Simulation summary

[DFT-r2SCAN] orthorhombic Ni2InSn [Pmmn, #59]: density of states at the Fermi level = 0.48 per eV per atom
[DFT-r2SCAN] hexagonal V7Fe6B8 [P6/m, #175]: smallest boron–boron separation d_min = 1.76 Å, minimum iron–boron bond distance d_min = 2.09 Å, minimum vanadium–boron bond distance d_min = 2.22 Å
[SCAN0] rhombohedral LaInS2 [R3m, #160]: average volume per atom = 29.6 Å³ per atom
[HISS] monoclinic IrP2 (iridium diphosphide) [P21/c, #14], (0 1 0) face, 14.5-Å-thick slab: surface ionization energy = 5.46 eV
[r2SCAN+rVV10] triclinic AlPSe3S [P1, #1]: phonon cutoff frequency = 537 cm^-1, zone-center wavenumber ν_LO of the highest longitudinal mode = 529 cm^-1, centroid of the phonon DOS = 227 cm^-1, Debye temperature θ_D from the average phonon frequency = 436 K, width of the largest phonon bandgap = 35 cm^-1, energy of zero-point lattice vibrations = 42.2 meV per atom
[DFT-r2SCAN] orthorhombic ScNiIn2 [Cmcm, #63]: elastic stiffness constant C11 = 141 GPa, elastic stiffness constant C12 = 57.1 GPa, elastic stiffness constant C13 = 98.1 GPa, elastic stiffness constant C22 = 160 GPa, elastic stiffness constant C23 = 67.5 GPa, elastic stiffness constant C33 = 131 GPa
[r2SCAN+rVV10] tetragonal CsPd2AlGe [I4/mmm, #139]: formation energy = -0.55 eV/atom
[DFT-r2SCAN] TiNbMnFe [F-43m]: shear modulus = 107 GPa, modulus of elasticity in tension = 276 GPa, Poisson's ratio = 0.29, density = 7.75 g/cc, bulk modulus = 218 GPa, universal elastic anisotropy (A_U) = 0.57
[PET-OMAD-S (machine-learned potential)] BaMgZnAl [F-43m], at 1.5 GPa: lowest q = 0 optical phonon frequency ν_opt (minus sign if imaginary) = 92.01 cm^-1
[r2SCAN+U] monoclinic Mn2Si2O7 [C2/m, #12] (remark: elastically unstable): elastic stiffness constant C11 = 135 GPa, elastic stiffness constant C12 = 73.5 GPa, elastic stiffness constant C13 = 89.7 GPa, elastic stiffness constant C22 = 321 GPa, elastic stiffness constant C23 = 157 GPa, elastic stiffness constant C33 = 279 GPa
[LDA (VWN)] Tl3SbBr6 [Fm-3m]: effective mass of electrons = 0.16 m₀
[DFT (LDA)] hexagonal MnBr2 (manganous bromide) [P63mc, #186], neutral Br vacancy defect (Vac_{Br}) (site 2 of 2), supercell of 24 atoms, under bromine-rich conditions (remark: doubtful: it includes the strain energy of another functional's geometry): formation energy E_f = 3.48 eV
[r2SCAN with HSE06's shift] amorphous As46Sb18Se36 (remark: a learned potential made the glass; this method failed a lab check: Tauc gap, between like materials): calculated Tauc optical gap = 0.992 eV
[DFT-r2SCAN] cubic Fr2PdF6 [Fm-3m, #225]: average volume per atom = 21.5 Å³ per atom
[DFT-r2SCAN] B2 ScPt: ω_p = 7.49 eV, Fermi velocity v_F (rms) = 8.37 ×10⁵ m/s, figure of merit ρ_0λ = 7.48 ×10⁻¹⁶ Ω m²
[r2SCAN+rVV10 shifted to the HSE06 gap] Cs2GeS3 [C2/m]: direct optical absorption onset E_onset at 1 μm⁻¹ = 3.84 eV, calculated absorption threshold measured from the band-gap energy = 0.29 eV, direct optical absorption onset E_onset at 10 μm⁻¹ = 4.33 eV, direct-transition absorption coefficient α(589 nm) = 0.00 per μm, ideal solar cell efficiency for a 0.5 μm thick absorber with direct absorption only = 0.3 %
[r2SCAN with HSE06 band edges] monoclinic YWN3 [C2/c, #15], interstitial H (H_{i}): (+1/0) defect level above the top of the valence band = 2.67 eV, (+1/0) defect level below the bottom of the conduction band = 0.71 eV
[r2SCAN+rVV10 with HSE06 band edges] BaSrTi2O6 (110) [I4mm] [perovskite (100)] with an YSi2 (10-10) [P6/mmm] overlayer (remark: this method failed a lab check: a barrier's change between two metals on one substrate): electron barrier height = 0.265 eV, hole barrier height = 3.04 eV
[DFT (LDA)] L12 LuPt3 [Pm-3m]: magnetic moment per atom = 0.00 μB per atom
[DFT-r2SCAN] tetragonal PdO [P42/mmc], +3% uniaxial strain along [001], other dimensions held: strain-induced change in total energy = 11.77 meV per atom, uniaxial normal stress (compression negative) = 10.12 GPa
[DFT-r2SCAN] orthorhombic NaZnF3 (sodium trifluorozincate) [Pnma, #62]: average Bader charge of Na = 0.91 e, average Bader charge of Zn = 1.51 e, average Bader charge of F = -0.81 e
[r2SCAN+rVV10] monoclinic MnIn23As8Se23Br [Cm, #8]: formation energy = -0.58 eV/atom
[r2SCAN+rVV10] β-gallium monosulfide [P63/mmc, #194]: distance to the convex hull = 0.0 meV per atom, crystal binding energy relative to isolated atoms = 3.83 eV/atom, density = 3.91 g/cc [expt.: density = 3.75 g/cm³ (hexagonal)]
[DFT-r2SCAN] Li2SrPbO4 [I-42m]: magnitude of C_Q(O) = 7.03 MHz, highest pure quadrupole resonance frequency of oxygen = 2.11 MHz